DFT results

[r2SCAN meta-GGA] CuAlSiO4 (space group I-4): average volume per atom = 11.9 Å^3/atom
[r2SCAN meta-GGA] tetragonal La₂IrGa₇ (space group P-4m2, tetragonal): Ga 4s orbital occupancy per atom = 1.0, occupied Ga 4s band center relative to the Fermi level = -7.07 eV, Ga 4p orbital occupancy per atom = 2.1, occupied Ga 4p band center relative to the Fermi level = -3.65 eV
[r2SCAN meta-GGA] monoclinic Hf₆C₅ (space group C2/m, monoclinic): ρ_el-ph (T = 300 K, lowest-resistivity direction) = 14.78 μΩ cm
[optB88-vdW] orthorhombic TaVNi₆ (space group Cmmm, orthorhombic), uniaxial [100] strain of +2%: calculated E_g = 0.00 eV
[GGA-PBEsol] orthorhombic Mg₃ZnO₄ (space group Pmmm, orthorhombic), P = 16 GPa: average volume per atom = 8.7 Å^3/atom
[PET-OMAD-S (machine-learned potential)] orthorhombic In₃GaAlAs₅ (space group Imm2, orthorhombic): lowest optical phonon frequency at Γ (imaginary shown as negative) = 43.96 cm⁻¹, average κ_L at room temperature = 11.35 W/(m·K), isotopically pure lattice thermal conductivity κ_pure at room temperature, averaged over x, y and z = 11.37 W/(m·K)
[HSE06 hybrid DFT] triclinic KTi₂H₂F₁₁(100) (space group P-1, triclinic), top layer 2 F, then F, from the bulk band edges: surface ionization energy = 11.50 eV
[r2SCAN meta-GGA] Mn2Co4GaSn (space group R-3m): magnetic moment on the manganese atom = 3.17 Bohr magnetons, magnetic moment on the gallium atom = -0.08 Bohr magnetons, magnetic moment on the tin atom = -0.06 Bohr magnetons